Computed values

Compound & Symmetry & Functional & Result \\
\hline
potassium tantalum niobium oxide (K2TaNbO6) & R3m & DFT (PBEsol) & unit-cell volume (hexagonal axes) 381.9 Å³; number of formula units Z 3; volume per atom 12.73 Å³ \\
Ga4TeS3 & P3m1 & optB88-vdW & unit-cell volume 200.3 Å³; number of formula units Z 1 \\
CaWSeO3 & P1 & DFT (PBEsol) & unit-cell volume (Z = 2) 202.4 Å³ \\
holmium nickel germanide (HoNiGe2) & Cmcm & DFT (PBEsol) & unit-cell volume 277.3 Å³; number of formula units Z 4; volume per atom 17.33 Å³ \\